Calculated properties

Task: estimate the r2SCAN with HSE06 band edges result for a N interstitial in NaPO3NH3 (monosodium phosphoramidate) [P6_3] (host decomposition products as atomic reservoirs).
Answer: E_form (EF at midgap) 3.86 eV

Task: estimate the r2SCAN result for GaNiMn2C [P4/mmm].
Answer: C-site Vzz 0.60 ×10²¹ V/m² and EFG asymmetry (C) 0.00

Task: estimate the PET-MAD-S 1.6 (machine-learned potential) result for ordered InP0.75Sb0.25 [R3m] (remark: without LO-TO splitting).
Answer: highest-frequency Γ mode without LO–TO splitting 328 1/cm

Q: What does r2SCAN+rVV10 give for C10H14CdN4O4 [P-1]?
A: The high-frequency edge of the phonon DOS is 3269 1/cm, the mean phonon frequency is 1104 1/cm, the Debye temperature ΘD based on the mean phonon frequency ⟨ω⟩ is 2117 K, the largest phonon DOS gap is 1412 1/cm, the zero-point energy is 205.2 meV per atom and the constant-volume specific heat capacity at 298 K is 0.882 J/g·K.

Task: estimate the r2SCAN with spin–orbit coupling result for electrons in orthorhombic magnesium germanium nitride [Pna2_1].
Answer: thermoelectric power at 900 K and a carrier density of 1e+18 cm⁻³ -466 uV/K, thermoelectric power at 900 K and a carrier density of 1e+19 cm⁻³ -272 uV/K and thermoelectric power at 900 K and a carrier density of 1e+20 cm⁻³ -107 uV/K

Q: What does r2SCAN give for GaZnPd6Ba2 [C2/m]?
A: The mean Bader basin volume V_Bader of Ba is 26.0 Å³, the mean Bader basin volume V_Bader of Pd is 22.1 Å³, the mean Bader basin volume V_Bader of Zn is 15.9 Å³ and the mean Bader basin volume V_Bader of Ga is 15.9 Å³.

Task: estimate the r2SCAN result for GdMgPt [P-62m].
Answer: formation energy from the elements -0.97 eV atom⁻¹

Task: estimate the r2SCAN result for melilite-type Be2La2GeO7 (remark: signs depend on the cell's orientation).
Answer: e14 component of the piezoelectric stress tensor 0.16 C/m2 and e36 component of the piezoelectric stress tensor 0.21 C/m2

Q: What does HSE06 give for a Ti interstitial defect in zinc-blende cadmium sulfide?
A: The trap level Et − Ev (+4/+3) is 0.30 eV, the trap depth Ec − Et (+4/+3) is 1.81 eV, the trap level Et − Ev (+3/+2) is 1.19 eV and the trap depth Ec − Et (+3/+2) is 0.92 eV.

Task: estimate the r2SCAN result for RuMg7Y3 [P6_3/mmc].
Answer: wavelength of the dip in reflectivity 420 nm and reflectance at the dip 56 %

Q: What does r2SCAN give for La2Ag2Sn [Immm]?
A: The ρλ along the worst axis is 27.0 ×10⁻¹⁶ Ω m².

Task: estimate the r2SCAN+rVV10 result for Pu2MnRbSe4 [Cmcm].
Answer: volume magnetization μ0M 0.31 T and Fermi-level spin polarization 100 %

Task: estimate the HSE06 result for a H interstitial defect in BaGe2 (barium digermanide) [Pnma].
Answer: trap level Et − Ev (+1/−1) 0.60 eV and trap depth Ec − Et (+1/−1) 0.39 eV

Q: What does r2SCAN+U shifted to the HSE06 gap give for AlNiMg14O16 [P4/mmm]?
A: The theoretical offset of the absorption onset above the band gap is 3.04 eV, the E_onset (direct absorption, α = 10/μm) is 6.42 eV, the 589 nm absorption coefficient due to k-conserving transitions is 0.034 per μm and the ideal solar conversion efficiency of a 0.5 micron thick PV cell without phonon-assisted absorption is 1.7 %.

Q: What does BLYP give for ScHf2NbO8 [I-4m2]?
A: The harmonic average of the effective mass of holes over crystal directions is 2.580 m0.

Q: What does r2SCAN+rVV10 shifted to the HSE06 gap give for AcSm2K3Te6 [C2/m]?
A: The index of refraction at 589 nm for light polarized perpendicular to the ab-plane is 2.55, the refractive index along the b axis at 589 nm is 2.81 and the RI at 589 nm (along a) is 2.82.

Q: What does r2SCAN give for Sc7Ge2Te2 [Imm2]?
A: The volume per atom is 22.5 Å^3/atom.

Task: estimate the mBEEF result for L12 CrPd3 [Pm-3m] (remark: not the ground state).
Answer: total magnetic moment per atom 0.80 μ_B/atom

Task: estimate the r2SCAN result for Ba2ScGeO6 [Fm-3m].
Answer: interband contribution to ε2 at 0.5 eV 4.6, interband contribution to ε2 at 0.75 eV 2.4, interband contribution to ε2 at 1 eV 0.47, interband contribution to ε2 at 1.25 eV 0.23, interband contribution to ε2 at 1.5 eV 0.44 and interband contribution to ε2 at 2 eV 0.63

Task: estimate the r2SCAN result for CaMg2F6 [C2/m].
Answer: ε(0) 6.0

Q: What does r2SCAN+SOC give for Ge2Si3C3 [P3m1]?
A: The density of states N(E) averaged over approximately EF ± 0.2 eV is 0.206 states/eV per atom.

Q: What does r2SCAN+rVV10 give for MnCa2Sb2 [Cmc2_1]?
A: The energy above the convex hull is 13 meV per atom, the cohesive energy of the solid is 3.65 eV atom⁻¹, the mass per unit volume is 4.39 g cm⁻³ and the energy of formation including the spin-orbit interaction is -0.949 eV atom⁻¹.

Task: estimate the r2SCAN result for LuTaO4 (lutetium tantalate) [P2_1/c] (remark: elastically unstable).
Answer: mass per unit volume 9.60 g cm⁻³
In experiments on LuTaO4 (phase not stated), the density is 9.75 g/cm³.

Task: estimate the r2SCAN+rVV10 result for ReBr4 (rhenium tetrabromide) [C2/m].
Answer: ΔE to next VB (same spin) 0.04 eV

Task: estimate the r2SCAN result for Co2ZrSc [P4/mmm].
Answer: stiffness coefficient c11 213 GPa, stiffness coefficient c12 80.0 GPa, stiffness coefficient c13 69.9 GPa, stiffness coefficient c33 226 GPa, stiffness coefficient c44 67.7 GPa and stiffness coefficient c66 79.3 GPa

Task: estimate the r2SCAN+rVV10 shifted to the HSE06 gap result for C4H10N2O [P2_1/c].
Answer: RI at 589 nm (along a) 1.55, refractive index along the b axis at 589 nm 1.63 and index of refraction at 589 nm for light polarized perpendicular to the ab-plane 1.65

Task: estimate the r2SCAN+U result for KLiTiF5 [P4/nmm].
Answer: rigidity modulus 30 GPa and elastic modulus (E) 75 GPa

Q: What does LDA give for COS (carbonyl sulfide) [R3m] (+2% biaxial strain in (10-10), no Poisson relaxation)?
A: The theoretical smallest direct gap is 4.472 eV.

Q: What does r2SCAN give for a (310)-oriented AgHf3 surface [Pm-3m]?
A: The workfunction is 3.66 eV.

Q: What does r2SCAN+U give for Fe4TmBaO7 [P2_1]?
A: The rigidity modulus is 39.2 GPa, the elastic modulus (E) is 106 GPa, the Poisson's ratio is 0.35, the mass per unit volume is 5.99 g cm⁻³, the bulk modulus is 119 GPa and the universal anisotropy index (5G_V/GR + KV/KR − 6) is 0.31.

Task: estimate the SevenNet-0 (machine-learned potential) result for AlMgBa4 [P4/mmm].
Answer: lowest zone-centre optic mode frequency (negative when imaginary) 10.45 1/cm

Task: estimate the r2SCAN result for CaNa2AsF [P4/mmm].
Answer: energy above the convex hull 41 meV per atom, cohesive energy of the solid 3.37 eV atom⁻¹ and mass per unit volume 3.15 g cm⁻³